First-principles data

Formula	Space group	Theory	Remark	Result
LiV(PO<sub>4</sub>)F	P-1, No. 2	r²SCAN+U	-	volume of the conventional unit cell (16 atoms) 174.6 Å³; volume per atom 10.91 Å³
NbSnS<sub>4</sub>	P2/m, No. 10	optPBE-vdW	-	volume of the unit cell 137.6 Å³; number of atoms in the cell 6; volume per atom 22.94 Å³
Hf<sub>2</sub>NiGa	P4/mmm, No. 123	r²SCAN	-	unit-cell volume (Z = 1) 67.30 Å³
Ti<sub>5</sub>NbN<sub>6</sub>	C2/m, No. 12	r²SCAN	-	unit cell volume 232.8 Å³; number of atoms in the cell 24; volume per atom 9.700 Å³
AgZn<sub>2</sub>InTe<sub>4</sub>	I-42m, No. 121	SevenNet-0 (machine-learned potential)	-	unit cell volume 515.6 Å³; number of formula units Z 2; volume per atom 32.22 Å³
Sr<sub>3</sub>Sc<sub>2</sub>ZrO<sub>9</sub>	P-3m1, No. 164	GGA-PBEsol	-	unit-cell volume (15 atoms) 207.6 Å³
Ca<sub>4</sub>Pt<sub>3</sub>	R-3m, No. 166	PET-OMat-S (machine-learned potential)	-	unit cell volume (hexagonal axes, 21 atoms) 511.6 Å³
HfMoSi	Pnma, No. 62	SevenNet-l3i5 (machine-learned potential)	-	unit cell volume 199.9 Å³; number of atoms in the cell 12; volume per atom 16.66 Å³
AuAlO2	R3m	GGA-PBEsol	-	cell volume (hexagonal axes, 12 atoms) 150.0 Å³
Ca<sub>2</sub>NH	R-3m, No. 166	HSE06	-	cell volume V (hexagonal axes, 12 atoms) 192.5 Å³
K2PtS2	Cmc21	r²SCAN	-	unit-cell volume (Z = 4) 497.7 Å³; volume per atom 24.88 Å³
Ba<sub>2</sub>InNpS<sub>6</sub>	P2<sub>1</sub>/c, No. 14	r²SCAN+rVV10	-	volume of the conventional unit cell (Z = 2) 520.2 Å³; volume per atom 26.01 Å³
Cu<sub>4</sub>Cd<sub>2</sub>HfSnS<sub>8</sub>	Amm2, No. 38	GGA-PBEsol	doubtful: it relaxed to a cell whose proportions differ from the given one's by over 8%	cell volume V (Z = 2) 659.8 Å³
C<sub>18</sub>H<sub>22</sub>N<sub>8</sub>O<sub>2</sub>S<sub>2</sub>	P-1, No. 2	r²SCAN+rVV10	-	cell volume (Z = 1) 473.2 Å³; volume per atom 9.100 Å³
KMnH<sub>3</sub>	P6<sub>3</sub>/mmc, No. 194	r²SCAN+rVV10	-	cell volume (Z = 4) 259.2 Å³; volume per atom 12.96 Å³
Ca<sub>2</sub>PtO<sub>4</sub>	Imma, No. 74	GGA-PBEsol	-	conventional cell volume (Z = 4) 388.9 Å³
Mn<sub>3</sub>O(SeO<sub>3</sub>)<sub>3</sub>	C2/m, No. 12	r²SCAN	-	unit cell volume (Z = 4) 887.7 Å³
Mg<sub>4</sub>SnTe<sub>4</sub>Se	Cm, No. 8	PET-OMat-S+D3(BJ) (machine-learned potential)	-	unit-cell volume 661.2 Å³; number of formula units Z 2
K<sub>3</sub>SO<sub>2</sub>	P3, No. 143	LDA	-	unit cell volume (12 atoms) 243.4 Å³
MgSc<sub>2</sub>Au	P4/mmm, No. 123	r²SCAN	-	unit cell volume (4 atoms) 83.64 Å³; volume per atom 20.91 Å³
FeWCl<sub>5</sub>	C2/m, No. 12	r²SCAN+U	-	cell volume V 696.1 Å³; number of atoms in the cell 28; volume per atom 24.86 Å³
LaSc<sub>2</sub>Ge<sub>4</sub>	Immm, No. 71	r²SCAN	-	unit cell volume (Z = 2) 302.1 Å³
Ge<sub>2</sub>ZrSnO<sub>6</sub>	Pm, No. 6	GGA-PBEsol	-	cell volume 139.6 Å³; number of formula units Z 1
Mn<sub>2</sub>Fe<sub>2</sub>Co<sub>10</sub>NiPd	I4/mmm, No. 139	GGA-PBEsol	-	unit cell volume 342.5 Å³; number of formula units Z 2
LaZnInSe3	Cmcm	r²SCAN+rVV10	-	unit cell volume 680.6 Å³; number of formula units Z 4
MgGeN<sub>2</sub>	R3m, No. 160	LAK	-	unit-cell volume (hexagonal axes, 12 atoms) 145.3 Å³
La<sub>2</sub>ZnPtO<sub>6</sub>	R-3, No. 148	r²SCAN	-	unit cell volume (hexagonal axes, Z = 3) 375.5 Å³; volume per atom 12.52 Å³
ScTi<sub>3</sub>As<sub>2</sub>	I4mm, No. 107	GGA-PBEsol	-	volume of the conventional unit cell (Z = 2) 196.5 Å³
Cr<sub>2</sub>Sb<sub>2</sub>Al<sub>2</sub>O<sub>9</sub>	Pbam, No. 55	PBE+U	-	unit cell volume 387.6 Å³; number of atoms in the cell 30
V<sub>2</sub>O<sub>5</sub>	P4<sub>2</sub>/m, No. 84	r²SCAN+U	-	unit-cell volume 159.5 Å³; number of formula units Z 2; volume per atom 11.39 Å³
SiGe	Cm, No. 8	GGA-PBEsol	-	volume of the unit cell 255.4 Å³; number of formula units Z 6
MgZr<sub>3</sub>C<sub>2</sub>	P6<sub>3</sub>/mmc, No. 194	r²SCAN	-	volume of the conventional unit cell 206.3 Å³; number of formula units Z 2